{"formula": "TlHF2", "case": "(100)-oriented film, roughly 9 angstroms thick, using the ordered phase's crystallographic axes", "xc": "DFT (r2SCAN)", "electron affinity (EA) [eV]": 2.93}
{"formula": "(001) Cu5V2O10 surface", "sg": "P21/c", "case": "terminated by Cu over 2 O, CuO and CuVO, from the bulk band edges", "xc": "DFT (r2SCAN)", "surface electron affinity (EA) [eV]": 5.48}
{"formula": "(11-20) BaSrPBr surface", "sg": "R3m", "case": "9.0 Å thick layer", "xc": "PBEsol+D3(BJ)", "surface electron affinity (EA) [eV]": 2.11}
{"formula": "Zr2TiS6", "case": "2D sheet", "xc": "hybrid DFT (HSE06)", "electron affinity (EA) [eV]": 5.30}
{"formula": "ZrP2S7", "sg": "Fddd", "case": "(100) surface, ending in S over S and S, from the bulk band edges", "xc": "hybrid DFT (HSE06)", "surface electron affinity (EA) [eV]": 4.39}
{"formula": "(100) Pb2SeTe surface", "sg": "I41/amd", "case": "15.7 Å thick layer", "xc": "HISS+SOC", "surface electron affinity (EA) [eV]": 4.43}
{"formula": "(010) ZnNi4O5 surface", "sg": "C2/m", "case": "terminated by ZnNi4O5 over ZnNi4O5, from the bulk band edges", "xc": "r2SCAN+U", "surface electron affinity (EA) [eV]": 2.64}
{"formula": "(102) ZnTiN2 surface", "sg": "I-42d", "case": "terminated by ZnTiN2 over ZnTiN2, from the bulk band edges", "xc": "DFT (r2SCAN)", "surface electron affinity (EA) [eV]": 2.79}